Within HSE06, Fe6AlIn3Si6 (P1) is found to have a unit cell volume of 209.6 Å³ and a number of formula units Z of 1.
Sr3GeO4 (Pa-3) was studied in r²SCAN, where its volume of the conventional unit cell (64 atoms) equals 1048 Å³.
Within r2SCAN+rVV10, CaPb4S5 (Immm) is found to have a cell volume (Z = 2) of 512.7 Å³.
cubic GaN was studied in GFN1-xTB (tight binding), where its cell volume V equals 103.3 Å³ and its number of atoms in the cell equals 8.
double perovskite Cs2NaFeCl6 was studied in GGA-PBEsol, where its volume of the conventional unit cell (40 atoms) equals 1081 Å³.
Within GGA-PBEsol, BaMg5Ni2 (Immm) is found to have a unit-cell volume (16 atoms) of 351.2 Å³.
Within r²SCAN, AgAlTi2O6 (C2/m) is found to have a unit cell volume (Z = 6) of 666.0 Å³.
Within r²SCAN, Nb3W6Mo2 (C2/m) is found to have a conventional cell volume (22 atoms) of 358.9 Å³.
La4RhAg3 (Pmm2) was studied in HSE06, where its unit cell volume equals 223.4 Å³, its number of atoms in the cell equals 8 and its volume per atom equals 27.93 Å³.
SiGe3C6 (Cm) was studied in r²SCAN, where its cell volume equals 212.3 Å³, its number of atoms in the cell equals 20 and its volume per atom equals 10.62 Å³.
BaSnNbN3 (P212121) was studied in r²SCAN, where its volume of the unit cell (Z = 4) equals 458.6 Å³ and its volume per atom equals 19.11 Å³.
Within PET-OMAD-S (machine-learned potential), V3PdN (Pm-3m) is found to have a cell volume (5 atoms) of 58.74 Å³.
Within HSE06, MgAl2Se4 (P3m1) is found to have a cell volume of 667.5 Å³ and a number of formula units Z of 4.
Within PBE+D3(BJ), MoWS4 (P-6m2) is found to have a conventional cell volume of 104.0 Å³ and a number of formula units Z of 1.
PbSnF8 (I-4m2) was studied in r2SCAN+rVV10, where its volume of the conventional unit cell (Z = 2) equals 244.4 Å³ and its volume per atom equals 12.22 Å³.
BaMnAl6 (P4/mmm) was studied in GGA-PBEsol, where its conventional cell volume equals 161.7 Å³ and its number of formula units Z equals 1.